Simulation summary

## ZnCrN2 (space group Pna2_1, orthorhombic)
r²SCAN results
N rms displacement from equilibrium along a, ⟨u_a²⟩^(1/2), at 298 K: 0.073 Å
N rms displacement from equilibrium along b, ⟨u_b²⟩^(1/2), at 298 K: 0.072 Å
u_rms of N along c at 298 K: 0.073 Å

## La6PdTe5 (space group C2/m, monoclinic)
r2SCAN+rVV10 results
dNN(La–Pd): 3.01 Å
dNN(La–Te): 3.21 Å